## AuZn3 (Pm-3n)
r2SCAN results
bulk modulus B0: 117 GPa

## Ag₄Au₃Mg₂ (C2/m, no. 12)
MS-PBEl results
atomic volume: 17 Å³ per atom

## La5Sb3 (P63/mcm), (11-22) surface
r2SCAN results
vacuum work function: 2.9 eV

## ordered Cs₀.₅Rb₀.₅S (Pnma, no. 62)
r2SCAN+rVV10 results
computed smallest direct band-gap energy Eg,dir: 2.03 eV

## GeInTe₃ (P3̄1m, no. 162)
r2SCAN+rVV10 results
geometric thickness of one layer (without vdW radii): 3.79 Å
monolayer strain on release from the crystal: 0.0 %
centre-to-centre layer separation in the crystal: 7.22 Å
shortest interlayer contact: 4.05 Å

## B₁₆P₁₆RuSi₃₁ (C2, no. 5)
r2SCAN results
D_calc: 2.80 g/cc
decomposition energy (negative if stable): 82 meV atom⁻¹
cohesive energy per atom: 4.94 eV atom⁻¹

## O₁₂PuRb₂Ta₃ (R3̄m, no. 166)
r2SCAN results
E_form: -2.8 eV atom⁻¹

## GaMg₄Rh₂Si (P6̄m2, no. 187)
r2SCAN results
bulk modulus B0: 93 GPa

## Rh(001) on Zr-ended CaZrO3(010) (orthorhombic perovskite structure)
r2SCAN+rVV10 results
interface distance d_int: 2.04 Å

## CaS₃Sn (R3̄, no. 148), absolute temperature 300 K
r2SCAN results
median MFP of heat-carrying phonons: 49 nm
κ-weighted median phonon speed: 2.7 km/s
median heat-carrier lifetime: 17 ps

## Cs2BaCdI6 (Fm-3m)
r2SCAN+rVV10 shifted to the HSE06 gap results
static index of refraction (electronic only): 1.89
electronic part of the relative permittivity (εel): 3.58
real refractive index (589 nm): 1.96
reciprocal dispersive power: 19
photon energy hν at the 1 per micron onset of direct absorption: 3.81 eV
computed energy difference ΔE (absorption onset minus band gap): 0.38 eV

## Nb6V3Ni3C2 (Imm2)
r2SCAN results
Nb 4d projected DOS at the Fermi level (states/eV per Nb atom): 0.61
V 3d projected DOS at the Fermi level (states/eV per V atom): 0.72
Ni 3d projected DOS at the Fermi level (states/eV per Ni atom): 0.56
C 2p projected DOS at the Fermi level (states/eV per C atom): 0.067

## Ga₄MgMnSe₈ (102) (P4̄, no. 81), Se termination above MgGa₂Se₃, from the bulk band edges
HSE06 results
surface electron affinity χ: 3.8 eV

## Ag₂Zn₄Zr₃ (P3̄m1, no. 164)
r2SCAN results
interband contribution to ε2 at 3 eV: 16
interband contribution to ε2 at 5 eV: 6.6

## CHf₃S₃ (P2₁/m, no. 11)
r2SCAN results
computed energy gap: 0.0 eV

## ordered ZnSe₀.₂Te₀.₈ (I4̄m2, no. 119)
PET-OMat-S (machine-learned potential) results
atomic volume: 28 Å³ per atom